First-principles data

Mn2CrI4Br3 [R-3m], transition: Curie | PBE force theorem | Curie–Weiss temperature from the magnetic force theorem: 43 K
orthorhombic Co2 Cs1 S3 [Cmcm], transition: Néel | PBE force theorem | Curie–Weiss temperature from the magnetic force theorem: -447 K
orthorhombic Al1 Mn1 Y1 [Amm2], transition: Curie | PBE force theorem | Curie–Weiss temperature from the magnetic force theorem: -744 K
L12 MnNi$_3$, transition: Curie | PBE force theorem | Curie–Weiss temperature from the magnetic force theorem: 1111 K | energy width of the spin-wave dispersion within the force-theorem approach: 186 meV | force-theorem spin wave stiffness coefficient: 452 meV Å²